Computed values

PBE run on TiWCo₃Ni₃ intermetallic (space group Pmm2, #25) finished: cell volume = 93.42 Å³, number of formula units Z = 1, volume per atom = 11.68 Å³
PBEsol run on lithium copper gallium selenide (LiCuGa₂Se₄) (space group I4̄, #82) finished: volume of the conventional unit cell (Z = 2) = 357.8 Å³
r2SCAN run on Ti5MoCo4 (space group P4/mmm) finished: cell volume = 134.5 Å³, number of atoms in the cell = 10, volume per atom = 13.45 Å³
HSE06 run on gallium indium arsenide (GaIn₄As₅) (space group Imm2, #44) finished: unit cell volume (20 atoms) = 546.2 Å³
PBEsol run on barium lanthanum scandium oxide (BaLaScO₄) (space group I4mm, #107) finished: unit-cell volume = 210.0 Å³, number of atoms in the cell = 14
rev-vdW-DF2 run on C16H10O4S10 (space group P-1) finished: volume of the conventional unit cell = 1065 Å³, number of atoms in the cell = 80
PBE run on Nb₃CN₂ (space group P6̄m2, #187) finished: volume of the conventional unit cell (6 atoms) = 66.72 Å³, volume per atom = 11.12 Å³
PET-OMat-S (machine-learned potential) run on Cu₃PAs (space group Pmm2, #25) finished: cell volume V (5 atoms) = 81.86 Å³
MACE-MPA-0 (machine-learned potential) run on barium lead titanium oxide (BaPbTi₂O₆) (space group P4/mmm, #123) finished: volume of the unit cell = 128.5 Å³, number of formula units Z = 1
vdW-DF3-opt2 run on Mn15Si26 (space group I-42d) finished: volume of the unit cell (164 atoms) = 1943 Å³
MACE-MPA-0 (machine-learned potential) run on titanium platinum silicide (TiPt₃Si₆) (space group P3m1, #156) finished: volume of the unit cell = 162.7 Å³, number of formula units Z = 1
PBEsol run on simple cubic Sb finished: volume of the conventional unit cell (1 atom) = 28.87 Å³, volume per atom = 28.87 Å³